Bi2AsN [No. 123] by PET-OMat-S (machine-learned potential) → minimum optical phonon frequency ω_min at the Γ point (imaginary modes negative) -273.8 cm-1
hexagonal Pd2Si(11-21)/rhombohedral LaAlO3(0001) stack by r²SCAN+rVV10 (remark: this method failed a lab check: work of separation) → work of separation 1.08 J/m^2
Ca3Ni4Si4 [No. 71] by r2SCAN meta-GGA → avg. Bader charge (Ca) 1.40 e, avg. Bader charge (Ni) -0.70 e, avg. Bader charge (Si) -0.35 e
InAl4Sb5 [I-4m2] by MACE-MPA-0 (machine-learned potential) → volume per atom 31.0 A^3/atom
CeOs2 [No. 227] by r2SCAN meta-GGA → rigidity modulus 24 GPa, E-modulus 70 GPa
Ba2CaSeO6 [No. 225], at a temperature of 300 K by r2SCAN meta-GGA → force from third-order IFCs as % of that from second-order IFCs at classical thermal displacements 12, four-phonon percentage of the total scattering rate of heat-carrying phonons 12, Wigner coherence term as a percentage of total κL 2
Ba2PaP3 [No. 12] by r²SCAN + spin-orbit coupling → r2SCAN+SOC band gap 0.85 eV
Ta3Ga2 [P4/mbm] by r2SCAN meta-GGA → rigidity modulus 120 GPa, E-modulus 300 GPa, ν 0.25, density 13.8 g/cm³, incompressibility K 201 GPa, universal anisotropy factor AU 0.24
(001) SnIr2S5 surface [No. 10], S termination above Sn, from the bulk band edges by HSE06 hybrid DFT → valence band maximum below the vacuum level 6.68 eV
C14H9ClN4O2 [P21] by r²SCAN+rVV10 → E_above_hull 420 meV atom⁻¹, cohesive energy Ec 5.14 eV atom⁻¹, density 1.58 g/cm³
Ta2PtGa3 [P63/mmc] by r2SCAN meta-GGA → magnitude of CQ(Ga) 16.8 MHz, highest-frequency Ga NQR line 9.44 MHz
SnSe [Fmm2] by DFT-LDA (remark: doubtful; without LO-TO splitting) → highest-frequency Γ mode without LO–TO splitting 157 cm-1
Cu3CdTi4O12 [No. 204] by r²SCAN+U → quadrupole asymmetry parameter for titanium 0.00, magnitude of CQ(Ti) 1.59 MHz, highest-frequency Ti NQR line 0.341 MHz, zz component of the O electric-field-gradient tensor in its principal axis system -2.84 ×10²¹ V/m², quadrupole asymmetry parameter for oxygen 0.94, magnitude of CQ(O) 1.76 MHz
LaBiV2O8 [I-4m2] by r2SCAN meta-GGA (remark: signs depend on the cell's orientation) → piezoelectric matrix element d15 (strain-charge form) 22.2 pC/N, piezoelectric matrix element d31 (strain-charge form) 10.8 pC/N
SnGe4Si7 [No. 156], -1.5% (0001) biaxial strain by vdW-DF2 → E(ε) − E(0) 4.844 meV atom⁻¹, avg. in-plane stress (+ = tension) -2.214 GPa
PdGe11O24 [P-1] by r²SCANh → volume per atom 9.1 A^3/atom
Rb2KPaO4 [No. 10] by r2SCAN meta-GGA → E_above_hull 23 meV atom⁻¹, cohesive energy Ec 5.13 eV atom⁻¹, density 5.40 g/cm³, E_form (SOC) -2.634 eV atom⁻¹
CdAg2VS4 [No. 82] by r2SCAN meta-GGA → volume per atom 22.8 A^3/atom
NaPtPS2O2 [No. 46] by r2SCAN meta-GGA → density 3.671 g/cm³, mean nearest-neighbor separation 1.911 Å, a-axis lattice constant 11.18 Å, b-axis lattice constant 8.332 Å, c 6.704 Å, mean interatomic distance between sulfur and its 2 nearest neighbouring atoms 2.170 Å
YMn4Se8 [No. 166] by r2SCAN meta-GGA → worst-axis resistivity scaling figure of merit ρ0 × λ 55.4 ×10⁻¹⁶ Ω m², transport spin polarization 100 %
2H-LiNbS2 by r2SCAN meta-GGA → B/G 1.41, longitudinal wave speed cL 6.27 km s⁻¹, transverse sound velocity 3.79 km s⁻¹, average sound speed v_avg 4.19 km s⁻¹, TD 496 K, minimum lattice contribution to the thermal conductivity 1.2 W/(m K)
PbGdF5 [No. 15] by r2SCAN meta-GGA → effective density of states in the valence band at 300 K 4e+20 cm⁻³, splitting between the top valence band and the next same-spin band 0.01 eV, absolute VBM↑–VBM↓ separation 0.07 eV
BaAsN [No. 187] by r²SCAN+rVV10 → dNN(N–N) 1.14 Å, dNN(As–As) 2.49 Å, shortest Ba–N bond length 2.70 Å
MgAg4Zn2 [No. 139] by r2SCAN meta-GGA → occupation n_4d per Ag atom 9.9, occupied Ag 4d band centre relative to EF -5.23 eV, occupation n_3d per Zn atom 10, occupied Zn 3d band centre relative to EF -7.70 eV
W2OsB2 [Pnnm] by r2SCAN meta-GGA → average interband contribution to Im(ε) in the 800–2500 nm range 59
ScMn2Al4 [No. 139] by r2SCAN meta-GGA → volume per atom 15.7 A^3/atom
C2H6N2O [No. 14] by r²SCAN+rVV10 → computed Eg 5.55 eV
AuSnTe3 [No. 160] by r²SCAN+rVV10 → density 8.35 g/cm³, energy relative to competing phases 45 meV atom⁻¹, cohesive energy Ec 3.07 eV atom⁻¹, DOS at the Fermi level 0.47 per eV per atom
Ca2FeMo3O12 [No. 88], element: Fe by a learned potential, harmonic, on a structure that the potential relaxed and DFT didn't → frequency of the softest zone-centre optic mode with a machine-learning interatomic potential (negative when imaginary) 15 cm-1, highest Γ-point phonon frequency without LO-TO splitting (machine-learning potential) 911 cm-1, lowest cell-doubling zone-boundary phonon frequency (MLIP, imaginary modes shown as negative) 9 cm-1, most negative phonon frequency (MLIP, 0 if no imaginary modes) 0 cm-1, highest phonon frequency from a machine-learned interatomic potential 924 cm-1, average phonon frequency from a machine-learning interatomic potential 374 cm-1
Mg2CdZnS4 [I-42m], Li on Cd's site, in the growth that favours it most by r²SCAN with HSE06 band edges (remark: further charges may be stable) → ΔEf(q = +1) with the Fermi energy at the VBM 1.15 eV, ΔEf(q = 0) with the Fermi energy at the VBM 1.15 eV, ΔEf(q = -1) with the Fermi energy at the VBM 2.02 eV
BaAg2SiSe4 [No. 121] by r²SCAN+rVV10 → E_f -0.91 eV atom⁻¹
KBiW2O8 (potassium bismuth tungstate) [No. 82] by WC → volume per atom 14.2 A^3/atom